r2SCAN gives ordered Ba0.5Sr0.5CuSF (P4mm) a frequency of the highest polar LO mode of 387 cm-1.